Computed values

formula & space group & case & method & remark & result \\
\hline
orthorhombic HoYSe$_{2}$Br$_{2}$ & Pmm2, orthorhombic & - & DFT-HSE06 & 4f levels left out & computed minimum vertical gap between the valence and conduction bands 3.19 eV \\
tetragonal Zn$_{2}$SiS$_{4}$ & I-42m, tetragonal & - & DFT-r2SCAN & - & principal component of the electric field gradient at the zinc site 0.76 ×10²¹ V/m²; asymmetry parameter η of the Zn EFG tensor 0.00; size of the Zn NMR quadrupolar coupling C$_{Q}$ 2.23 MHz; frequency of the uppermost Zn NQR line 0.669 MHz; principal component of the electric field gradient at the silicon site 0.31 ×10²¹ V/m²; asymmetry parameter η of the Si EFG tensor 0.00 \\
trigonal KCdSbCl$_{6}$ & P312, trigonal & - & r²SCAN+rVV10 & - & per-atom electron population of the occupied Sb(5p) states 1.9; per-atom electron population of the occupied Cl(3p) states 5.6; occupied Cl 3p band center relative to the valence band maximum -2.24 eV \\
β-PdH & - & - & DFT-r2SCAN & - & ħω_p (intraband, unscreened) 6.76 eV; lowest plasmon energy 16.34 eV; onset of interband transitions 0.78 eV; plasmonic figure of merit −ε′/ε″ at 633 nm 0.60; solar absorptance of an opaque sample 37 %; visible light transmission (VLT) through a 10 nm film 43 % \\
tetragonal Zr$_{3}$NbPd$_{12}$ & P4/mmm, tetragonal & - & DFT-r2SCAN & - & mean atoms-in-molecules (AIM) charge on Zr 1.81 e; mean atoms-in-molecules (AIM) charge on Nb 1.38 e; mean atoms-in-molecules (AIM) charge on Pd -0.57 e \\
Ca2LuReO6 & P21/c & - & DFT-r2SCAN & - & per-atom electron population of the occupied Lu(5d) states 1.3; occupied Lu 5d band center relative to the valence band maximum -5.00 eV; per-atom electron population of the occupied Lu(4f) states 14; occupied Lu 4f band center relative to the valence band maximum -3.67 eV; per-atom electron population of the occupied Re(5d) states 4.3; occupied Re 5d band center relative to the valence band maximum -4.90 eV \\
monoclinic RhIr$_{3}$Si$_{4}$ & Pm, monoclinic & - & DFT-r2SCAN & - & Ir-site μ$_{spin}$ magnitude (incl. SOC) 0.12 Bohr magnetons; total m$_{s}$ (with SOC) 0.06 μB per formula unit \\
tetragonal AcSBr & P4/nmm, tetragonal & - & DFT-PBEsol & - & low-frequency dielectric constant 12.3 \\
YUSe4 & C2/m & - & r²SCAN+rVV10 shifted to the HSE06 gap & - & refractive index at 589 nm in a direction 5° from the a axis 2.94; real part of the refractive index for E ∥ b at 589 nm 3.42; refractive index at 589 nm approximately along c* 3.66 \\
SnV4S8 & F-43m & - & DFT-r2SCAN & - & mean onsite force constant of the tin atoms 215 N/m; mean onsite force constant of the vanadium atoms 175 N/m; mean onsite force constant of the sulfur atoms 144 N/m \\
magnesium(0001) on top of RbTmO$_{2}$(0001), fit 3 & - & - & r²SCAN+rVV10 & - & shortest nearest-neighbour distance across the interface 4.09 Å; potential step due to the interface dipole 2.41 eV \\
monoclinic Ca$_{4}$YbO(BO$_{3}$)$_{3}$ & Cm, monoclinic & - & DFT-HSE06 & - & computed minimum vertical gap between the valence and conduction bands 4.77 eV \\
amorphous Ge$_{0.29}$Sb$_{0.31}$Te$_{0.27}$Se$_{0.13}$ & - & - & r²SCAN+rVV10 & a learned potential made the glass & density ρ 5.601 g/cm3; Young's modulus 28.386 GPa; mean coordination number 2.987; mean bond distance 2.709 Å; formation energy per atom (E$_{form}$) 0.027 eV atom⁻¹ \\
monoclinic Li$_{3}$CePa$_{2}$Te$_{6}$ & C2/m, monoclinic & - & r²SCAN+rVV10 & - & Ce-site μ$_{spin}$ magnitude (incl. SOC) 1.19 Bohr magnetons; Pa-site μ$_{spin}$ magnitude (incl. SOC) 1.28 Bohr magnetons; total m$_{s}$ (with SOC) 4.72 μB per formula unit \\
Ga5PSb4 & Imm2 & (100) surface, 8.5 Å film & DFT-r2SCAN & - & surface energy 0.57 J/m² \\
monoclinic Rb$_{2}$Sn$_{2}$SeS$_{2}$ & C2/m, monoclinic & - & r²SCAN+rVV10 & - & ⟨V$_{Bader}$⟩(Rb) 27.9 Å³; ⟨V$_{Bader}$⟩(Sn) 25.6 Å³; ⟨V$_{Bader}$⟩(Se) 37.2 Å³; ⟨V$_{Bader}$⟩(S) 35.3 Å³ \\